| formula | space group | theory | average QTAIM charge of Cs [e] | average QTAIM charge of Pb [e] | average QTAIM charge of Cu [e] | average QTAIM charge of F [e] |
|---|---|---|---|---|---|---|
| Cs₂CuF₆Pb | I4/mmm | r2SCAN+U | 0.91 | 1.58 | 1.43 | -0.81 |